Computed values

Formula & Symmetry & Method & Unit-cell volume (Z = 4) [Å³] \\
\hline
orthorhombic TiNiSi & Pnma, No. 62 & PBE & 159.0 \\